First-principles data

Compound  Symmetry  Method  Absorption cross section per particle volume (C_abs/V) for a small sphere immersed in water, 400 to 700 nm [μm²/μm³]  Absorption cross section per particle volume (C_abs/V) for a small sphere immersed in water, 700 to 1350 nm [μm²/μm³]
HfZrRhCu  F4̄3m, no. 216  DFT-r2SCAN  22  5.4
ordered HfAs₀.₅P₀.₅  P6₃/mmc, no. 194  DFT-r2SCAN  16  5.2
CaRhAlSi₂  I4̄m2, no. 119  DFT-r2SCAN  15  6.8
Cu₆AuSn  P6̄m2, no. 187  DFT-r2SCAN  21  2.1
Sr₂Ir₃PdSn₄  P4̄m2, no. 115  DFT-r2SCAN  28  5.7
LiAuSn  P6₃/mmc, no. 194  DFT-r2SCAN  13  4.0
MgFe₂Rh₃  P4/mmm, no. 123  DFT-r2SCAN  10  3.6
Ba₂CuSbO₆  I4/mmm, no. 139  DFT-r2SCAN  22  7.0
thorium monoselenide  Fm3̄m, no. 225  r2SCAN+rVV10  38  3.5
Ca₂AgAl₄Si₃  P4̄m2, no. 115  DFT-r2SCAN  12  4.7
Ca₂PtCu₃Ga₄  P4̄m2, no. 115  DFT-r2SCAN  28  3.5
Ta6Nb5Pt  Immm  DFT-r2SCAN  14  3.7
MnGaSi  I4/mmm, no. 139  DFT-r2SCAN  6.4  6.2
MgAl₅  P1, no. 1  DFT-r2SCAN  2.3  0.61
La₃Ag₄Al₄  Immm, no. 71  DFT-r2SCAN  28  7.4
Sc₃Au₂  P4/mbm, no. 127  DFT-r2SCAN  25  4.9
CaMg2Ni2  I4/mmm  DFT-r2SCAN  16  4.6
CrNi₂Rh₅  I4/mmm, no. 139  DFT-r2SCAN  8.5  2.3
LaPt4In  Cmmm  DFT-r2SCAN  17  5.1
Mg₃ZnIn₃  Cmmm, no. 65  DFT-r2SCAN  9.2  1.4
NbCuZnIn  Pmmm, no. 47  DFT-r2SCAN  12  7.9
Zr6RuSi2  P-62m  DFT-r2SCAN  14  4.9
stannite Cu₂HgGeTe₄  -  r2SCAN+rVV10  9.6  4.8
Ti₂NbGe  P4/mmm, no. 123  DFT-r2SCAN  12  4.5